According to r²SCAN with HSE06 band edges, Si_i in triclinic CaSi2O5 has a trap level E_t − E_v (4+/3+) of 2.95 eV, a trap depth E_c − E_t (4+/3+) of 3.99 eV, a trap level E_t − E_v (3+/2+) of 3.23 eV, a trap depth E_c − E_t (3+/2+) of 3.71 eV, a trap level E_t − E_v (2+/1+) of 4.01 eV and a trap depth E_c − E_t (2+/1+) of 2.92 eV.
According to r²SCAN, Ni2FeAl intermetallic in I4/mmm, no. 139 has an absorptive part ε_2 of the interband dielectric function averaged from 800 to 2500 nm of 12.
According to r²SCAN + spin-orbit coupling, Li2AgSn2 intermetallic in I4_1/amd, no. 141 (remark: The undoped crystal's own electrons and holes change the coefficient by 10 μV/K or more up to 10²¹ per cm³ at 300 K, up to 10²¹ at 600 K and up to 10²¹ at 900 K, and the second set's often at heavier doping and lower temperature too. Those values hang on the overlap, and on giving electrons and holes the same relaxation time. r2SCAN can close a real gap) has a thermopower S (undoped, a direction, 300 K) of 5 μV K⁻¹, a thermopower S (undoped, a direction, 600 K) of 9 μV K⁻¹, a thermopower S (undoped, a direction, 900 K) of 13 μV K⁻¹, a thermoelectric power of the undoped crystal parallel to the c axis at 300 K of 8 μV K⁻¹, a thermoelectric power of the undoped crystal parallel to the c axis at 600 K of 14 μV K⁻¹ and a thermoelectric power of the undoped crystal parallel to the c axis at 900 K of 19 μV K⁻¹.
According to r²SCAN, La6PtZn5 intermetallic in Cmmm, no. 65 has an unscreened intraband plasma energy of 3.22 eV, a smallest eigenvalue of the unscreened plasma frequency tensor of 3.15 eV, a ħω of the lowest plasmon of 11.75 eV, a quasi-static Q_LSPR (−ε_1/ε_2) at 633 nm of 0.20, a solar absorptance of an opaque sample of 37 % and a VLT (10 nm film) of 22 %.
At the TM level, tetragonal YSi2 shows a formation enthalpy of -0.69 eV per atom.
According to r²SCAN+D3(BJ)-ATM, V2TaC2 in C2/c has a N(E) within ~0.2 eV of E_F of 0.521 states/eV per atom.
At the r²SCAN+U level, the copper tantalum oxide CuTa2O6 in C2/m, no. 12 (remark: without LO-TO splitting) shows an ω_max(Γ) of 755 1/cm.
According to r²SCAN+rVV10, LiSc(IO3)4 in P-1, no. 2 has an energy above the ground-state hull of 3 meV per atom, a cohesive energy per atom of 3.60 eV per atom, a density of 4.74 g cm⁻³ and an E_form (SOC) of -1.044 eV per atom.
At the r²SCAN+rVV10 with HSE06 band edges level, F-43m BP(110) on P-3m1 HfS2(0001) shows an E_v(BP) - E_v(HfS2) of 0.83 eV and an E_c(BP) - E_c(HfS2) of 0.94 eV.
According to LDA, CoTeI in Pmmn, no. 59 (+2.4% strain along the [100] axis, no transverse cell relaxation) has a lowest optical-branch frequency at the BZ center (negative for an imaginary mode) of 54.51 1/cm.
According to r²SCAN, FeIr4Ga3 intermetallic in P4/mmm, no. 123 has a V_zz at the Fe nucleus of -0.59 ×10²¹ V/m² and a (V_xx − V_yy)/V_zz at the Fe site of 0.00.
According to r²SCAN+D3(BJ), C4H6N4O3S2 in P-1, no. 2 (biaxial ε_∥ = -0.5%, (100) plane) (remark: doubtful) has a m_h* (harmonic average over directions) of 5.978 mₑ.
At the r²SCAN + spin-orbit coupling level, the strontium calcium aluminum phosphide Sr2CaAl2P4 in C2/m, no. 12 shows a r2SCAN-calculated gap including spin-orbit effects of 0.71 eV.
At the r²SCAN level, a (10-11) slab of CoRu7 intermetallic in P-6m2, no. 187 (2 Ru termination above 2 Ru and CoRu and, on the other side, 2 Ru termination above CoRu) shows an average surface energy of 3.20 J/m^2 and a mean surface stress (f_xx + f_yy)/2 (tension positive) of 3.6 N/m.
At the r²SCAN level, CuMg5O6 in C2/m (at 300 K) shows a κ_L of 13 W/(m·K), a κ_lat without phonon-isotope scattering of 14 W/(m·K), a lattice contribution to the thermal conductivity with 100 nm grains of 8.0 W/(m·K), a thermal diffusivity of the lattice of 4.0 mm²/s, an isochoric volumetric heat capacity of 3.36 MJ/(m³ K) and a specific-heat-weighted anharmonic phonon linewidth in percent of frequency of 1.4.
At the r²SCAN+rVV10 level, Sn substituting for Al (site 1 of 3) in Sr2MgIn3Al4 in P-4m2 (1 in 16) shows an energy of substitution of 0.14 eV.
According to r²SCAN, LaRh2Ga3 intermetallic in Cmcm, no. 63 has an unscreened intraband plasma energy of 3.97 eV, a smallest eigenvalue of the unscreened plasma frequency tensor of 3.66 eV, a ħω of the lowest plasmon of 13.96 eV, a quasi-static Q_LSPR (−ε_1/ε_2) at 633 nm of 0.27, a solar absorptance of an opaque sample of 42 % and a VLT (10 nm film) of 32 %.
At the rev-vdW-DF2 level, GePbC2 in P3m1, no. 156 shows a N(E) within ~0.4 eV of E_F of 0.131 states/eV per atom.
At the HSE06 level, Li_Tb in lithium terbium selenide LiTbSe2 in R-3m, no. 166 (remark: further charges may be stable; 4f levels left out) shows a trap level E_t − E_v (0/2-) of 0.53 eV and a trap depth E_c − E_t (0/2-) of 1.77 eV.
At the HSE06 level, Cl_S in AuAsS in Pca2_1, no. 29 (remark: further charges may be stable) shows a trap level E_t − E_v (1+/1-) of 0.59 eV and a trap depth E_c − E_t (1+/1-) of 0.26 eV.
According to BEEF-vdW, CuAgHgI4 in I-4 has a m_h* (harmonic average over directions) of 0.631 mₑ, a highest zone-center phonon frequency of the computed cell of 117.4 1/cm and a ΔE_mix vs. I-42m Ag2HgI4 and I-42m Cu2HgI4 of -1.285 meV per atom.
According to r²SCAN, the silver oxide Ag2O3 in Fdd2, no. 43 has an upper-bound estimate of the polarization reversal barrier E_b of 99.9 meV per atom, an upper bound on the polar well depth of 81.2 meV per atom and a nonpolar reference energy per atom above the polar state of 81.2 meV per atom.
According to r²SCAN+rVV10, CdGa4Sb4S in R3m has a modulus of hydrostatic compression of 56.5 GPa.
At the r²SCAN with HSE06 band edges level, Sb on Sn's site in Ti2SnO6 in P-31m (in the growth that favours it most) shows an E_f(q = +1, E_F = E_VBM) of -2.79 eV and an E_f(q = -1, E_F = E_VBM) of 3.27 eV.